First-principles data

- Pd5Ti3 (P4/mmm), Hf-on-Pd substitution (next to 9 Pd and 5 Ti), sublattice concentration 1/20: OFR2 (remark: doubtful: it includes the strain energy of another functional's geometry) substitution energy 1.7 eV
- ScAgSe2 (P212121), (100) surface, 4.0 Å film: HISS+SOC calculated smallest direct gap 3.289 eV
- Cu5MgZn2 (Immm): r2SCAN field gradient Vzz (Mg) -0.60 ×10²¹ V/m², field gradient's asymmetry (Mg) 0.79, quadrupole coupling size (Mg) 2.90 MHz, highest NQR line (Mg) 0.794 MHz, field gradient Vzz (Zn) 4.40 ×10²¹ V/m², field gradient's asymmetry (Zn) 0.29
- MnO3Zn (R-3), at T = 600 K: r2SCAN+U cubic forces at classical thermal displacements percent of harmonic 19, four phonon percent of heat carrying phonons scattering 20, tunnelling percent of conductivity 10
- Ta2Ru3 (I4/mmm): r2SCAN magnetic moment 0.1 μB/atom
- ScRu5Ga4 (P4/mmm): r2SCAN absorption of a small sphere in water (400 to 700 nm) 16 μm²/μm³, absorption of a small sphere in water (700 to 1350 nm) 8.8 μm²/μm³
- BaH2O4Sn2 (P2_1/m), vacant O site, Wyckoff 4f, x = 0.15, y = 0.5, z = 0.72: r2SCAN+rVV10 with HSE06 band edges (remark: further charges may be stable) zero phonon line (electron capture at charge +1) 1.51 eV, relaxation energy (electron capture at charge +1) 0.46 eV, mean phonon energy (electron capture at charge +1) 54 meV, classical barrier to nonradiative capture (electron capture at charge +1) 0.60 eV, emission peak if radiative (electron capture at charge +1) 1.05 eV, emission width at 300 K (electron capture at charge +1) 0.42 eV
- Cu3FrO2 (P-3m1): r2SCAN electron effective mass 1.10 m_e
- Fe7Co2 (P-3m1), (0001) surface, 14.6 Å film: HSE06 (remark: doubtful: the cells may be in different spin or electronic states, so their differences needn't come from the stated change) magnetic moment 2.7 μB/atom
- Ga3N16P3Si6(2-10) surface (P1): r2SCAN (remark: may be polar) surface energy 2.4 J/m2
- CoMnAlO4 (P4122), at 600 K: r2SCAN+U frequency below which heat is carried in 100 nm grains (50%) 98 cm-1, frequency below which heat is carried in 100 nm grains (90%) 225 cm-1
- GaInO4Zn (P2/m), pair made of a F-on-O substitution and a Mg-on-Zn substitution, atomically ordered alloy: HSE06 binding energy (positive if they attract) (F_O(+1) + Mg_Zn(0) → F_O–Mg_Zn(+1)) 0.08 eV
- O4Pt3Tl (Fm-3m): r2SCAN electrons per atom (filled shells, Tl 6s) 1.5, band centre from the valence band top (filled shells, Tl 6s) -4.32 eV, electrons per atom (filled shells, Tl 6p) 0.9, band centre from the valence band top (filled shells, Tl 6p) -3.33 eV, electrons per atom (filled shells, Pt 5d) 8.3, band centre from the valence band top (filled shells, Pt 5d) -2.22 eV
- Ga4La2Pt5 (Fmmm): r2SCAN interband ε2 (3 eV) 9.4, interband ε2 (5 eV) 8.8
- O14Tl3V5 (P31m), electron carriers: r2SCAN+SOC Seebeck coefficient at 300 K (doping 1e+18 per cm³) -699 μV/K, Seebeck coefficient at 300 K (doping 1e+19 per cm³) -501 μV/K, Seebeck coefficient at 300 K (doping 1e+20 per cm³) -304 μV/K, Seebeck coefficient at 300 K (doping 1e+21 per cm³) -118 μV/K
- LuO19Ta7 (P-6c2): r2SCAN (remark: signs depend on the cell's orientation) piezoelectric stress coefficient (e22) 0.06 C/m²
- La6Bi5Te (C2/m), (010) surface, ending in La2Bi2 over La2Bi2 and, on the other side, ending in La2BiTe over La2Bi2: r2SCAN+rVV10 mean surface energy 1.06 J/m², mean tensile surface stress averaged over directions 0.8 N/m
- F5LaSr (C2/c): r2SCAN highest zone-centre vibration of the computed cell 424.9 cm⁻¹
- BaMnMoO6 (P312): r2SCAN+U electron density of states mass 5.0 m_e, effective density of conduction states at 300 K 2.8e+20 per cm³, distance to the next conduction band of its spin 0.40 eV, distance to the conduction bottom of the other spin 0.47 eV, hole mass 3.0 m_e, hole density of states mass 2.8 m_e
- BaO8SnV2 (P-3): r2SCAN hole mass (in the ab plane) 3.5 m_e, hole mass (along c) 3.0 m_e
- LiO (P4_2/mnm), pressure: 3 GPa: r2SCAN mean electronic relative permittivity 2.496, long-wavelength refractive index (mean over directions) 1.580, birefringence (extraordinary less ordinary index) -0.146
- AgLaSc2 (P4mm): r2SCAN reflectance (450 nm) 54 %, reflectance (550 nm) 60 %, reflectance (633 nm) 62 %, reflectance (650 nm) 62 %
- HfPt5Si (P4/mmm): r2SCAN plasma frequency 3.12 eV, rms Fermi velocity 6.25 ×10⁵ m/s, resistivity times mean free path 38.6 ×10⁻¹⁶ Ω m², lowest plasma frequency 3.03 eV, highest plasma frequency 3.27 eV, resistivity times mean free path along best axis 31.0 ×10⁻¹⁶ Ω m²
- filled skutterudite EuP12Ru4: r2SCAN+U Curie temperature 13 K, mean field temperature 17 K, Curie Weiss temperature 17 K [expt.: Curie temperature = 17.8 K (filled skutterudite, single crystal, resistivity derivative), Curie-Weiss temperature = 21 K (filled skutterudite)]